Compound; Symmetry; Functional; Monolayer thickness t (top to bottom atomic plane) [Å]; Centre-to-centre layer separation in the crystal [Å]; Shortest interlayer contact [Å]
CuNi(CN)4; Cmcm; r²SCAN+rVV10; 0; 2.99; 3.00
SbSeS5; P1; r²SCAN+rVV10; 6.11; 6.43; 3.09
C2H8NNaO6P2; P-1; r²SCAN+rVV10; 8.71; 8.62; 1.52
ScSe (scandium selenide); Cmcm; r²SCAN+rVV10; 3.41; 6.54; 3.71
BaNi2; P21/m; r²SCAN+rVV10; 4.73; 8.90; 5.05